Computed values

DFT-r2SCAN predicts that WCo2GeSi2 (space group No. 99) has a minimum optical phonon frequency ω_min at the Γ point (imaginary modes negative) of 83.48 cm^-1.
r2SCAN+rVV10 gives a tetragonal Y2BiO2(001)/wurtz-kesterite Ag2ZnSiS4(010) junction a shortest distance across the interface of 2.84 angstrom and an interface dipole Δ of 0.00 eV.
DFT-r2SCAN predicts that famatinite Cu3SbS4 (space group No. 121) (-2% [100] uniaxial strain) has a minimum optical phonon frequency ω_min at the Γ point (imaginary modes negative) of 72.55 cm^-1.
DFT-r2SCAN predicts that Sc2Co2Zn (space group Immm) has a total magnetic moment per atom of 0.0 Bohr magnetons per atom.